r²SCAN+U, an upper bound predicts that ZnMnTi2O6 (R3) has an energy barrier for polarization reversal of 375.0 meV/atom.